According to PBEsol, LaMnCu2 in No. 123 (remark: not the ground state) has a unit cell volume (Z = 1) of 68.05 Å³.